Q: What does r2SCAN+rVV10 give for Tl4Y3PuSe8 (thallium yttrium plutonium selenide) (R-3m, #166)?
A: The V/N is 28.9 Å3/atom.

Q: What does DFT-PBEsol give for Hf2ZrRh (P4/mmm) (+1.6% uniaxial strain along [110], other dimensions held)?
A: The lowest zone-center optical phonon frequency (negative if imaginary) is 78.01 1/cm.

Task: estimate the DFT-r2SCAN result for RaTiO3 (radium titanium oxide) (R3m, #160).
Answer: E_form -3.30 eV atom⁻¹

Task: estimate the r2SCAN+rVV10 result for amorphous La60Hf40 oxide (remark: a learned potential made the glass; this method failed its lab check; its conductivities tend to be low).
Answer: κAF(300 K) 0.745 W m-1 K-1 and thermal diffusivity at 300 K 0.336 mm²/s

Task: estimate the r2SCANh result for Zn8Se7S (F-43m).
Answer: computed band gap 2.52 eV

Task: estimate the r2SCAN+rVV10 result for TlSr2YCl8 (thallium strontium yttrium chloride) (P2/m, #10).
Answer: hole effective mass along [10−1] 0.85 mₑ, hole mass along the b-axis 0.99 mₑ and hole effective mass along [101] 42 mₑ

Q: What does r2SCAN+rVV10 give for Ag2PbHgCl6 (silver lead mercury chloride) (R3, #146)?
A: The avg. Bader vol. (Ag) is 19.6 Å3, the avg. Bader vol. (Pb) is 24.2 Å3, the avg. Bader vol. (Hg) is 20.2 Å3 and the avg. Bader vol. (Cl) is 28.6 Å3.

Task: estimate the DFT-HSE06 result for NaMg2MnBr8 (sodium magnesium manganese bromide) (P2/m, #10).
Answer: computed band gap 1.10 eV

Task: estimate the DFT-r2SCAN result for Sc7BCl12 (R3, #146).
Answer: shear modulus 24.5 GPa, Young's modulus 59.0 GPa, Poisson's ratio ν 0.20, calculated density 2.83 g/cm3, bulk modulus (K) 33.0 GPa and universal elastic anisotropy index 0.16

Task: estimate the DFT-r2SCAN result for MoZn (I4/mmm).
Answer: average Bader charge of Mo 0.06 e and average Bader charge of Zn -0.06 e

Q: What does PBEsol+DMFT give for CoNi2Se4 (cobalt nickel selenide) (C2/m, #12) (-0.5% biaxial strain in the (010) plane)?
A: The largest paramagnetic-state d-shell local moment at long times is 0.242 μB, the largest instantaneous d-electron local moment is 1.428 μB and the quasiparticle mass renormalisation is 1.366.

Q: What does DFT-r2SCAN give for LaAsO3 (R3m, #160)?
A: The avg. Bader vol. (La) is 21.4 Å3, the avg. Bader vol. (As) is 21.5 Å3 and the avg. Bader vol. (O) is 18.1 Å3.